Calculated properties

compound & space group & case & theory & result \\
\hline
Cu3Ga3Te4Se2 & C2 & Ni on Cu's site & the study of a defect (r2SCAN+rVV10, along one configuration coordinate) & room-temperature linewidth of the acceptor emission band 0.11 eV \\
CuCdGaS3 & Cm & point defect Ag_Cd & the study of a defect (r2SCAN, along one configuration coordinate) & room-temperature linewidth of the acceptor emission band 0.15 eV \\
LiMg2InTe4 & Pmn2_1 & point defect Sb_Te & the study of a defect (r2SCAN+rVV10, along one configuration coordinate) & room-temperature linewidth of the acceptor emission band 0.33 eV; Huang–Rhys parameter S of the defect center 14.3 \\
Cu2GaAlO4 & Pbcn & point defect N_O & the study of a defect (r2SCAN, along one configuration coordinate) & room-temperature linewidth of the acceptor emission band 0.24 eV \\